Computed values

1. HfC (space group Fm-3m), on the lattice of TiC: DFT-PBEsol D(E) averaged from about 0.2 eV below to about 0.2 eV above E_F 0.123 states/eV per atom
2. B3 hafnium(III) nitride, +2% (110) biaxial strain: LAK D(E) averaged from about 0.2 eV below to about 0.2 eV above E_F 0.298 states/eV per atom, ⟨v_F⟩ 7.886 10⁵ m/s
3. PtAl5 (space group P4/mmm), using the NiAl5 cell parameters: WC D(E) averaged from about 0.2 eV below to about 0.2 eV above E_F 0.361 states/eV per atom
4. MoP (molybdenum monophosphide) (space group P-6m2), under 2 GPa pressure: DFT-PBEsol D(E) averaged from about 0.2 eV below to about 0.2 eV above E_F 0.379 states/eV per atom, ⟨v_F⟩ 6.362 10⁵ m/s, G_VRH 149.1 GPa, isotropic Young's modulus in the Voigt–Reuss–Hill (VRH) scheme 372.3 GPa, c11 377.7 GPa, c12 139.1 GPa
5. NiCuGa (space group P3m1): DFT-PBEsol D(E) averaged from about 0.2 eV below to about 0.2 eV above E_F 0.561 states/eV per atom, ⟨v_F⟩ 4.776 10⁵ m/s, G_VRH 45.93 GPa, isotropic Young's modulus in the Voigt–Reuss–Hill (VRH) scheme 125.0 GPa, c11 200.3 GPa, c12 121.8 GPa
6. Fe2CoCu (space group Pmmm), (110) face, 6.2 Å thick: DFT-PBEsol D(E) averaged from about 0.2 eV below to about 0.2 eV above E_F 1.219 states/eV per atom, spin polarisation of the electronic states near the Fermi level -72.59 %, largest on-site spin moment 2.793 μ_B
7. CdSe (cadmium(II) selenide) (space group P63/mmc): PBE+D3 D(E) averaged from about 0.2 eV below to about 0.2 eV above E_F 0.022 states/eV per atom, E − E_ZB 131.5 meV per atom
8. CoTi2 (space group Fm-3m): PW91 D(E) averaged from about 0.2 eV below to about 0.2 eV above E_F 0.948 states/eV per atom, ⟨v_F⟩ 2.813 10⁵ m/s